trigonal Tc3Si2Te6 (space group P-31c) / DFT (r2SCAN) (remark: doubtful: a missing or small moment may come from starting with too little spin, or none) / E_f 0.05 eV per atom
Gd3Nb0.2Sb0.8O7 (space group Cmcm), configurationally random alloy / DFT (r2SCAN) / E_f -3.24 eV per atom
cubic ZnCu4Hf (space group F-43m) / vdW-DF3-opt1 (remark: doubtful: it includes the strain energy of another functional's geometry) / E_f -0.17 eV per atom
GdPb (space group P4/mmm) / DFT (r2SCAN) / E_f -0.64 eV per atom
monoclinic Rb3AsO3S (space group P2_1/m) / DFT (r2SCAN) / E_f -1.68 eV per atom
monoclinic C16H12K2O6 (space group P2_1/c) / r2SCAN+rVV10 / E_f -0.47 eV per atom
hexagonal Pt3Ta4 (space group P6/mmm) / hybrid DFT (HSE06) (remark: doubtful: it includes the strain energy of another functional's geometry) / E_f -0.60 eV per atom
monoclinic SnZn2TeSe3 (space group Cm) / DFT-PBEsol / E_f -0.43 eV per atom
K2PdSe10 (space group Pbam) / r2SCANh / E_f -0.48 eV per atom
orthorhombic Ba2Ge (space group Pnma) / DFT (r2SCAN) / E_f -0.64 eV per atom
tetragonal Nb4Ba2KO12 (space group I4/mmm) / DFT (r2SCAN) / E_f -3.01 eV per atom
cubic Zn4As2P (space group Fd-3m) / DFT (r2SCAN) / E_f -0.14 eV per atom